Simulation summary

## C16H20CaO12P2 [P-1]
r2SCAN+rVV10 shifted to the HSE06 gap results
n(0): 1.70
optical permittivity ε_opt: 2.90
index of refraction at 589 nm: 1.74
birefringence in the long-wavelength limit: 0.286
refractive-index anisotropy at 589 nm: 0.328
Abbe number: 25

## IrPb2KO6 [Pnnm]
r2SCAN results
electric field gradient V_zz at K: -5.42 ×10²¹ V/m²
(V_xx − V_yy)/V_zz at the K site: 0.33
abs(C_Q) for K: 7.91 MHz
highest pure quadrupole resonance frequency of potassium: 4.02 MHz
electric field gradient V_zz at Pb: -3.21 ×10²¹ V/m²

## NbTiSc2Ge2 [P-4m2]
PET-OMat-S (machine-learned potential) results
G_VRH: 46.26 GPa
E_VRH: 120.2 GPa
elastic modulus C11: 129.4 GPa
elastic modulus C12: 100.1 GPa
elastic modulus C13: 58.59 GPa
elastic modulus C33: 205.0 GPa

## SnGe3O8 [Immm], interstitial O
r2SCAN with HSE06 band edges results
ZPL position for electron capture by a center of charge +1: 2.27 eV
reorganization energy for electron capture by the q = +1 defect: 1.03 eV
average phonon energy for electron capture in charge state +1: 70 meV
lower-bound estimate of the Huang–Rhys parameter S for electron trapping in charge state +1: 14.6
classical barrier height E_b for radiationless electron capture at defect charge +1: 0.38 eV
luminescence peak if a centre of charge +1 captures an electron radiatively: 1.24 eV

## Ho2PrK3Te6 [C2/m]
r2SCAN+rVV10 results
m_e* along b: 0.42 m_e
electron effective mass along a: 0.42 m_e
electron effective mass perpendicular to the ab plane: 0.73 m_e

## La2Ba9S12 [C2/m]
r2SCAN+rVV10 results
dE_g/dP: -36.0 meV/GPa
calculated band gap volume deformation potential: 1.65 eV
bulk modulus under hydrostatic loading: 45.7 GPa

## Ta [Im-3m], dilute Fe solute
r2SCAN results
remark: it replaces Ta
dissolution energy from the elemental solute: 0.39 eV
dissolution energy at saturation: 0.58 eV
solute-induced volume change: -7.3 Å³ per solute atom
impurity magnetic moment: 1.7 Bohr magnetons

## AgZnSrBa [F-43m]
HSE06 results
N(E) within ~0.2 eV of E_F: 0.802 states/eV per atom
average Fermi velocity: 5.043 10⁵ m/s
G_VRH: 13.32 GPa
E_VRH: 33.36 GPa
elastic modulus C11: 38.40 GPa
elastic modulus C12: 14.45 GPa

## LuRbTe4 [P4/nbm]
r2SCAN+rVV10 results
energy above the convex hull: 11 meV per atom
energy of cohesion: 3.61 eV per atom
crystal density: 6.24 g/cm^3
formation energy with SOC: -1.024 eV per atom

## La2P4O13 (lanthanum tetraphosphate) [C2221]
r2SCAN results
energy spacing of the two uppermost valence bands: 0.00 eV

## GaSb2O4Br [P4/mmm], on the lattice of InSb2O4Br
vdW-DF results
calculated lowest direct band-gap energy E_dir: 1.568 eV

## HgBa2Sb2 [Ibam]
r2SCAN results
compression modulus: 33 GPa

## Sr-åkermanite (distrontium magnesium disilicate) [P-421m], (001) face, outermost layer 2 Sr, subsurface 2 O, from the bulk band edges
r2SCAN results
surface ionisation energy: 3.5 eV

## Ga2NiSc [Cmcm], (010) face, 9.5-Å-thick slab
r2SCAN results
surface energy: 1.4 J m-2

## Ga4CdP4S [R3m], at T = 300 K
r2SCAN results
a-axis lattice thermal conductivity: 29 W/mK
b-axis lattice thermal conductivity: 29 W/mK
phonon thermal conductivity parallel to c: 11 W/mK

## tetragonal PdSe(001)/tetragonal BaMoO4(001)
r2SCAN+rVV10 results
shortest interatomic distance across the interface: 2.19 angstrom